DFT results

## Ta6PtAl (space group Pm-3)
DFT (PBEsol) results
volume of the conventional unit cell: 135.9 Å³
number of atoms in the cell: 8
volume per atom: 16.99 Å³

## Hf3Pt (space group Pm-3n)
TPSS results
cell volume: 154.4 Å³
number of atoms in the cell: 8